| Crystal | Symmetry | Functional | Remark | ΔE (vs. P-3m1 phase) [meV atom⁻¹] |
|---|---|---|---|---|
| Zn2InSb2 | I4/mmm | sX-LDA | doubtful: it includes the strain energy of another functional's geometry | 88.93 |